| formula | space group | method | isochoric heat capacity (50 K) [J/(mol K)] | isochoric heat capacity (100 K) [J/(mol K)] | isochoric heat capacity (200 K) [J/(mol K)] | isochoric heat capacity (298 K) [J/(mol K)] | isochoric heat capacity (600 K) [J/(mol K)] | isochoric heat capacity (1000 K) [J/(mol K)] | experiment |
|---|---|---|---|---|---|---|---|---|---|
| lead tetraborate (PbB₄O₇) | Pmn2₁, No. 31 | r2SCAN | 20 | 46 | 103 | 155 | 241 | 275 | heat capacity 40.2 cal/(mol K) (298 K) |